Simulation summary

When tetragonal La2Pd4Zn3Sn (P-4m2) is calculated with r²SCAN, the energy above the hull (EAH) is 55 meV/atom, the cohesive energy E_c is 3.90 eV atom⁻¹, the density of states at the Fermi level is 0.57 per eV per atom, the unrenormalised electronic heat capacity coefficient is 13.4 mJ/(mol K²), the volumetric mass density is 8.35 g/cm3 and the ΔH_f (incl. SOC) is -0.707 eV atom⁻¹.
We ran r2SCAN+U on tetragonal MgV2O4 (I41/a) and found that its phonon contribution to the entropy (T = 50 K) is 2.8 J/(mol K), its phonon contribution to the entropy (T = 100 K) is 15.4 J/(mol K), its phonon contribution to the entropy (T = 200 K) is 59.5 J/(mol K), its phonon contribution to the entropy (T = 298 K) is 104.3 J/(mol K), its phonon contribution to the entropy (T = 600 K) is 206.5 J/(mol K) and its phonon contribution to the entropy (T = 1000 K) is 291.2 J/(mol K).
We ran r²SCAN on Ca2Cu2SbP (P-6m2) and found that its energy above the hull (EAH) is 64 meV/atom, its cohesive energy E_c is 3.81 eV atom⁻¹, its density of states at the Fermi level is 0.07 per eV per atom, its unrenormalised electronic heat capacity coefficient is 1.02 mJ/(mol K²), its volumetric mass density is 4.76 g/cm3 and its ΔH_f (incl. SOC) is -0.830 eV atom⁻¹.
We ran r²SCAN on orthorhombic CaFe2PN (Cmcm) and found that its heat capacity C_v at 50 K is 11.0 J/(mol K), its heat capacity C_v at 100 K is 45.0 J/(mol K), its heat capacity C_v at 200 K is 87.5 J/(mol K), its heat capacity C_v at 298 K is 104.0 J/(mol K), its heat capacity C_v at 600 K is 118.5 J/(mol K) and its heat capacity C_v at 1000 K is 122.5 J/(mol K).
We ran r²SCAN on monoclinic Ca2LaPtO6 (P21/c) and found that its energy above the hull (EAH) is 111 meV/atom, its cohesive energy E_c is 5.47 eV atom⁻¹, its density of states at the Fermi level is 0.33 per eV per atom, its unrenormalised electronic heat capacity coefficient is 7.8 mJ/(mol K²), its volumetric mass density is 6.17 g/cm3 and its ΔH_f (incl. SOC) is -2.411 eV atom⁻¹.
When tetragonal MgZrPd2 (P4/mmm) is calculated with PBEsol+DMFT, the electronic specific heat coefficient is 6.680 mJ/(mol K²).
We ran r2SCAN+U on NiPtO4 (Cmmm) and found that its phonon contribution to the entropy (T = 50 K) is 4.8 J/(mol K), its phonon contribution to the entropy (T = 100 K) is 21.6 J/(mol K), its phonon contribution to the entropy (T = 200 K) is 64.2 J/(mol K), its phonon contribution to the entropy (T = 298 K) is 102.6 J/(mol K), its phonon contribution to the entropy (T = 600 K) is 189.6 J/(mol K) and its phonon contribution to the entropy (T = 1000 K) is 262.2 J/(mol K).
We ran r²SCAN on tetragonal LaCoGe3 (I4mm) and found that its energy above the hull (EAH) is 0.0 meV/atom, its cohesive energy E_c is 4.63 eV atom⁻¹, its density of states at the Fermi level is 0.35 per eV per atom, its unrenormalised electronic heat capacity coefficient is 4.15 mJ/(mol K²) and its volumetric mass density is 7.43 g/cm3. As measured, LaCoGe3 (I4mm) has a Sommerfeld coefficient of 4.4 mJ/(mol K²).
When monoclinic VNbCN (C2/m) (under 6 GPa pressure) is calculated with PBEsol+DMFT, the electronic specific heat coefficient is 4.344 mJ/(mol K²).
We ran PBEsol+DMFT on hexagonal CrRh3 (P63/mmc) and found that its electronic specific heat coefficient is 19.112 mJ/(mol K²).
We ran r2SCAN+rVV10 on TlAgSbBr6 (P-31c) and found that its energy above the hull (EAH) is 55 meV/atom, its cohesive energy E_c is 2.49 eV atom⁻¹, its density of states at the Fermi level is 0.49 per eV per atom, its unrenormalised electronic heat capacity coefficient is 10.44 mJ/(mol K²), its volumetric mass density is 5.23 g/cm3 and its ΔH_f (incl. SOC) is -0.561 eV atom⁻¹.
When orthorhombic BaMg2Se3 (Immm) is calculated with r2SCAN+rVV10, the heat capacity C_v at 50 K is 56.4 J/(mol K), the heat capacity C_v at 100 K is 102.0 J/(mol K), the heat capacity C_v at 200 K is 133.2 J/(mol K), the heat capacity C_v at 298 K is 141.6 J/(mol K), the heat capacity C_v at 600 K is 147.6 J/(mol K) and the heat capacity C_v at 1000 K is 148.8 J/(mol K).
We ran r2SCAN+U on monoclinic CrWO3 (P21/c) and found that its heat capacity C_v at 50 K is 12.0 J/(mol K), its heat capacity C_v at 100 K is 36.0 J/(mol K), its heat capacity C_v at 200 K is 74.0 J/(mol K), its heat capacity C_v at 298 K is 95.0 J/(mol K), its heat capacity C_v at 600 K is 115.5 J/(mol K) and its heat capacity C_v at 1000 K is 121.5 J/(mol K).
When monoclinic SnMoSSe3 (Pm) is calculated with PBEsol+DMFT, the electronic specific heat coefficient is 4.110 mJ/(mol K²).
We ran r2SCAN, harmonic on TaO(AsO4) (C2) and found that its edge wavenumber ratio ν_high/ν_low for the first gap in the r2SCAN lattice vibration spectrum (1 in the absence of a gap) is 1.03, its phonon zero-point energy computed with the r2SCAN functional is 76.8 meV/atom and its entropy of lattice vibrations at 298 K at the r2SCAN level is 128.8 J/(mol K).
When orthorhombic Sc2SbSe (Pmmn) is calculated with r²SCAN, the energy above the hull (EAH) is 33 meV/atom, the cohesive energy E_c is 4.74 eV atom⁻¹, the density of states at the Fermi level is 0.44 per eV per atom, the unrenormalised electronic heat capacity coefficient is 4.12 mJ/(mol K²), the volumetric mass density is 5.16 g/cm3 and the ΔH_f (incl. SOC) is -1.460 eV atom⁻¹.
We ran r²SCAN on tetragonal Zr5Rh4Zn (P4/mmm) and found that its energy above the hull (EAH) is 60 meV/atom, its cohesive energy E_c is 5.87 eV atom⁻¹, its density of states at the Fermi level is 0.78 per eV per atom, its unrenormalised electronic heat capacity coefficient is 18.3 mJ/(mol K²) and its volumetric mass density is 8.71 g/cm3.
We ran r²SCAN on monoclinic Au5In6 (C2/m) and found that its energy above the hull (EAH) is 97 meV/atom, its cohesive energy E_c is 3.06 eV atom⁻¹, its density of states at the Fermi level is 0.39 per eV per atom, its unrenormalised electronic heat capacity coefficient is 10.2 mJ/(mol K²), its volumetric mass density is 10.3 g/cm3 and its ΔH_f (incl. SOC) is -0.194 eV atom⁻¹.
We ran PBEsol+DMFT on FeNi2Te4 (C2/m) (at 5 GPa) and found that its electronic specific heat coefficient is 18.473 mJ/(mol K²).
When Na6Mg2(CO3)4(SO4) (Fd-3) is calculated with r²SCAN, the heat capacity C_v at 50 K is 78 J/(mol K), the heat capacity C_v at 100 K is 232 J/(mol K), the heat capacity C_v at 200 K is 394 J/(mol K), the heat capacity C_v at 298 K is 481 J/(mol K), the heat capacity C_v at 600 K is 615 J/(mol K) and the heat capacity C_v at 1000 K is 676 J/(mol K).
We ran r²SCAN on cubic GdV2Al20 (Fd-3m) and found that its energy above the hull (EAH) is 0.0 meV/atom, its cohesive energy E_c is 3.92 eV atom⁻¹, its density of states at the Fermi level is 0.33 per eV per atom, its unrenormalised electronic heat capacity coefficient is 18.2 mJ/(mol K²) and its volumetric mass density is 3.55 g/cm3.
When tetragonal HgBeTe2 (I-42d) is calculated with r2SCAN+rVV10, the phonon contribution to the entropy (T = 50 K) is 33.6 J/(mol K), the phonon contribution to the entropy (T = 100 K) is 71.2 J/(mol K), the phonon contribution to the entropy (T = 200 K) is 123.2 J/(mol K), the phonon contribution to the entropy (T = 298 K) is 158.0 J/(mol K), the phonon contribution to the entropy (T = 600 K) is 224.0 J/(mol K) and the phonon contribution to the entropy (T = 1000 K) is 274.4 J/(mol K).
When orthorhombic BaPdAl4 (Pmma) is calculated with r²SCAN, the energy above the hull (EAH) is 32 meV/atom, the cohesive energy E_c is 3.90 eV atom⁻¹, the density of states at the Fermi level is 0.26 per eV per atom, the unrenormalised electronic heat capacity coefficient is 3.72 mJ/(mol K²) and the volumetric mass density is 4.43 g/cm3.
We ran r²SCAN on tetragonal Bi2PdO4 (I4cm) and found that its energy above the hull (EAH) is 84 meV/atom, its cohesive energy E_c is 3.88 eV atom⁻¹, its density of states at the Fermi level is 0.14 per eV per atom, its unrenormalised electronic heat capacity coefficient is 2.38 mJ/(mol K²), its volumetric mass density is 8.45 g/cm3 and its ΔH_f (incl. SOC) is -0.908 eV atom⁻¹. Experimentally, Bi2PdO4 (CuBi2O4 type, P4/ncc) has a density of 8.7 g/cm³.